orthorhombic trinickel boride (010) on a hexagonal beryllium oxide (10-10) substrate by r2SCAN+rVV10 (remark: this method failed a lab check: work of separation) -> separation work 1.86 J/m2
SnTi2In3O6 (C2/m, monoclinic) by DFT (r2SCAN) -> Poisson's ratio (Voigt–Reuss–Hill average) 0.297, aggregate compressional wave velocity VP 5.914 km s⁻¹, transverse sound velocity vt of the polycrystalline aggregate 3.176 km s⁻¹, Debye temperature from elastic constants 432.1 K
Ga2Mo3TaC2 (P3m1, trigonal) by DFT (r2SCAN) -> plasma frequency 4.64 eV, square root of the mean-square Fermi velocity 4.53 ×10⁵ m/s, resistivity–mean free path product (ρλ) 11.3 ×10⁻¹⁶ Ω m², smallest intraband plasma frequency 2.47 eV, largest principal plasma frequency 5.41 eV, resistivity–mean free path product along the best axis 8.67 ×10⁻¹⁶ Ω m²
Cd4ZnTe5 (R3m) by AMSET without the carriers' screening of phonons (r2SCAN's bands fitted to HSE06's, with spin-orbit coupling) -> electron drift mobility μ computed using AMSET at a carrier density of 10¹⁹ cm⁻³ and 600 K 144 cm²/Vs
AlAs, Zn diffusing interstitially, q = 0 by CCSD(T) embedded in RPA+ (remark: In earlier runs, with structures that HSE06 relaxed itself, its barrier was 0.97 eV, so r2SCAN's may not suit this or the later methods; The region's orbitals weren't clearly set apart from the rest in both structures, so the two regions may not be alike) -> energy barrier for migration in three dimensions 0.98 eV
Rb2MnI5 (I4mm) by r2SCAN + SOC -> μ_orb of Mn (spins ∥ c) 0.049 μB
CoP3O9 (P-1) by r2SCAN+U -> energy above hull (E_hull) 48 meV atom⁻¹, volumetric mass density 3.13 g cm⁻³
GeO2 (C2/m) by hybrid DFT (HSE06) -> E_form -1.65 eV/atom; vs experimental value: GeO2 (phase not stated): formation enthalpy = -580 kJ/mol (298 K)